First-principles data

Calculations on Mo$_2$AsP in Pmm2 (3 + 3 superlattice) with PBEsol+DMFT yield a γ of 4.444 mJ/(mol K²). Calculations on HfZrMoPt in F-43m with r2SCAN meta-GGA yield a formation energy relative to the convex hull of 51 meV/atom, a cohesive energy of the solid of 6.47 eV/atom, a density of states at the Fermi energy of 0.37 per eV per atom, a band-structure Sommerfeld coefficient γ$_{band}$ of 3.52 mJ/(mol K²), a volumetric mass density of 12.9 g/cm^3 and a formation enthalpy with spin-orbit coupling of -0.632 eV/atom. Calculations on MgYScCo2 in I-4m2 with PBEsol+DMFT yield a γ of 8.595 mJ/(mol K²). With PBEsol+DMFT, we obtain for Ti$_2$VMo$_2$(0001) in R-3m (4.5 Å film) a γ of 14.105 mJ/(mol K²). Calculations on amorphous Hf62Ta38 oxide with r2SCAN+rVV10 (remark: a learned potential made the glass) yield a phonon entropy S$_{ph}$ (T = 300 K) of 2.43 k_B per atom and a ZPE of 69.7 meV/atom. Calculations on Rb$_3$ZnH$_5$ in I4/mcm with r2SCAN meta-GGA yield a Cv (T = 50 K) of 70.2 J/(mol K), a Cv (T = 100 K) of 96.3 J/(mol K), a Cv (T = 200 K) of 126.9 J/(mol K), a Cv (T = 298 K) of 150.3 J/(mol K), a Cv (T = 600 K) of 189.9 J/(mol K) and a Cv (T = 1000 K) of 208.8 J/(mol K). Calculations on Y$_6$AsO$_{12}$ in R-3 with r2SCAN meta-GGA yield a Cv (T = 50 K) of 49 J/(mol K), a Cv (T = 100 K) of 154 J/(mol K), a Cv (T = 200 K) of 306 J/(mol K), a Cv (T = 298 K) of 378 J/(mol K), a Cv (T = 600 K) of 446 J/(mol K) and a Cv (T = 1000 K) of 464 J/(mol K). With r2SCAN meta-GGA, we obtain for La$_2$Pd$_4$Al$_5$ in Fmmm a formation energy relative to the convex hull of 32 meV/atom, a cohesive energy of the solid of 4.69 eV/atom, a density of states at the Fermi energy of 0.37 per eV per atom, a band-structure Sommerfeld coefficient γ$_{band}$ of 9.7 mJ/(mol K²) and a volumetric mass density of 6.50 g/cm^3. Calculations on Y$_2$WMnSi$_2$C in Cm with r2SCAN meta-GGA yield a formation energy relative to the convex hull of 27 meV/atom, a cohesive energy of the solid of 5.80 eV/atom, a density of states at the Fermi energy of 0.43 per eV per atom, a band-structure Sommerfeld coefficient γ$_{band}$ of 7.00 mJ/(mol K²), a volumetric mass density of 6.79 g/cm^3 and a formation enthalpy with spin-orbit coupling of -0.598 eV/atom. Calculations on Sc$_3$Al$_4$Si$_2$ in P-62m with r2SCAN meta-GGA yield a formation energy relative to the convex hull of 86 meV/atom, a cohesive energy of the solid of 4.51 eV/atom, a density of states at the Fermi energy of 0.52 per eV per atom, a band-structure Sommerfeld coefficient γ$_{band}$ of 11.07 mJ/(mol K²) and a volumetric mass density of 3.15 g/cm^3. Calculations on CaIrPdSn2 in P4/nmm with r2SCAN meta-GGA yield a formation energy relative to the convex hull of 23 meV/atom, a cohesive energy of the solid of 4.57 eV/atom, a density of states at the Fermi energy of 0.50 per eV per atom, a band-structure Sommerfeld coefficient γ$_{band}$ of 5.85 mJ/(mol K²), a volumetric mass density of 8.68 g/cm^3 and a formation enthalpy with spin-orbit coupling of -0.597 eV/atom. Calculations on bichromate of potash (K$_2$Cr$_2$O$_7$) in C2/c with r2SCAN meta-GGA yield a phonon entropy S$_{ph}$(50 K) of 38 J/(mol K), a phonon entropy S$_{ph}$(100 K) of 103 J/(mol K), a phonon entropy S$_{ph}$(200 K) of 206 J/(mol K), a phonon entropy S$_{ph}$(298 K) of 282 J/(mol K), a phonon entropy S$_{ph}$(600 K) of 441 J/(mol K) and a phonon entropy S$_{ph}$(1000 K) of 572 J/(mol K). Measurements on K2Cr2O7 (α, P-1) find a standard entropy of 291.2 J/(mol K) (298 K). With r2SCAN meta-GGA, we obtain for Ag2Ta2O7 in Fd-3m a formation energy relative to the convex hull of 72 meV/atom, a cohesive energy of the solid of 5.74 eV/atom, a density of states at the Fermi energy of 0.31 per eV per atom, a band-structure Sommerfeld coefficient γ$_{band}$ of 8.1 mJ/(mol K²), a volumetric mass density of 8.15 g/cm^3 and a formation enthalpy with spin-orbit coupling of -1.964 eV/atom. Calculations on CuSc$_5$S$_8$ in F-43m with r2SCAN meta-GGA yield a Cv (T = 50 K) of 63 J/(mol K), a Cv (T = 100 K) of 171 J/(mol K), a Cv (T = 200 K) of 279 J/(mol K), a Cv (T = 298 K) of 314 J/(mol K), a Cv (T = 600 K) of 340 J/(mol K) and a Cv (T = 1000 K) of 346 J/(mol K). With r2SCAN meta-GGA, we obtain for WMoRuPt in Pmmm a formation energy relative to the convex hull of 35 meV/atom, a cohesive energy of the solid of 6.57 eV/atom, a density of states at the Fermi energy of 0.55 per eV per atom, a band-structure Sommerfeld coefficient γ$_{band}$ of 5.20 mJ/(mol K²), a volumetric mass density of 16.08 g/cm^3 and a formation enthalpy with spin-orbit coupling of -0.171 eV/atom. With PBEsol+DMFT, we obtain for Y$_2$CoRu$_3$P$_4$ in C222 a γ of 20.59 mJ/(mol K²).